Simulation summary

Task: estimate the DFT-r2SCAN result for CuSe3Br in Pmna, orthorhombic.
Answer: average Bader volume of Cu 15.0 Å³, average Bader volume of Se 28.1 Å³ and average Bader volume of Br 33.1 Å³

Task: estimate the DFT-r2SCAN result for LiRhGa2 in Fm-3m.
Answer: average Bader volume of Li 3.1 Å³, average Bader volume of Rh 20.6 Å³ and average Bader volume of Ga 15.3 Å³

Q: What does DFT-r2SCAN give for TaRhPd in I4mm?
A: The average Bader volume of Ta is 12.8 Å³, the average Bader volume of Rh is 17.0 Å³ and the average Bader volume of Pd is 16.8 Å³.

Task: estimate the DFT-r2SCAN result for Hg2ZnO3 in Cmc2_1, orthorhombic.
Answer: average Bader volume of Hg 21.0 Å³, average Bader volume of Zn 10.8 Å³ and average Bader volume of O 13.2 Å³

Task: estimate the DFT-r2SCAN result for SrSnTa2O7 in I-4m2, tetragonal.
Answer: average Bader volume of Sr 15.4 Å³, average Bader volume of Sn 25.1 Å³, average Bader volume of Ta 9.1 Å³ and average Bader volume of O 15.0 Å³

Q: What does r2SCAN+rVV10 give for CH3N5 in P2_12_12_1, orthorhombic?
A: The average Bader volume of C is 4.7 Å³, the average Bader volume of H is 2.5 Å³ and the average Bader volume of N is 13.2 Å³.

Q: What does r2SCAN+U give for BaPuTiO6 in P-31c, trigonal?
A: The average Bader volume of Ba is 26.0 Å³, the average Bader volume of Pu is 14.2 Å³, the average Bader volume of Ti is 7.0 Å³ and the average Bader volume of O is 16.2 Å³.

Q: What does DFT-r2SCAN give for AuZnSn2 in R3m, rhombohedral?
A: The average Bader volume of Au is 24.5 Å³, the average Bader volume of Zn is 15.0 Å³ and the average Bader volume of Sn is 26.1 Å³.

Task: estimate the r2SCAN+U+rVV10 result for C4H12Cu3Mo2N2O10 in P-1, triclinic.
Answer: average Bader volume of N 9.9 Å³, average Bader volume of H 4.5 Å³, average Bader volume of Cu 9.5 Å³, average Bader volume of Mo 10.3 Å³, average Bader volume of C 7.4 Å³ and average Bader volume of O 14.0 Å³

Q: What does DFT-r2SCAN give for Y12Co5Te in Immm, orthorhombic?
A: The average Bader volume of Y is 21.0 Å³, the average Bader volume of Co is 28.6 Å³ and the average Bader volume of Te is 45.1 Å³.

Q: What does r2SCAN+U give for Ba2V2O5 in P4/mmm, tetragonal?
A: The average Bader volume of Ba is 22.1 Å³, the average Bader volume of V is 9.5 Å³ and the average Bader volume of O is 13.1 Å³.

Q: What does DFT-r2SCAN give for CaFeRh in Imma, orthorhombic?
A: The average Bader volume of Ca is 12.9 Å³, the average Bader volume of Fe is 16.3 Å³ and the average Bader volume of Rh is 23.3 Å³.

Task: estimate the DFT-r2SCAN result for CaLa7Y4 in P-1, triclinic.
Answer: average Bader volume of Ca 19.6 Å³, average Bader volume of La 40.7 Å³ and average Bader volume of Y 35.5 Å³

Task: estimate the DFT-r2SCAN result for La3Cu4Zn7 in C2/m, monoclinic.
Answer: average Bader volume of La 21.9 Å³, average Bader volume of Cu 17.5 Å³ and average Bader volume of Zn 17.2 Å³

Task: estimate the r2SCAN+rVV10 result for BaVP in P4/nmm.
Answer: average Bader volume of Ba 40.3 Å³, average Bader volume of V 12.1 Å³ and average Bader volume of P 27.7 Å³

Q: What does DFT-r2SCAN give for Y2IrSi3 in Fmmm, orthorhombic?
A: The average Bader volume of Y is 15.1 Å³, the average Bader volume of Ir is 28.0 Å³ and the average Bader volume of Si is 19.4 Å³.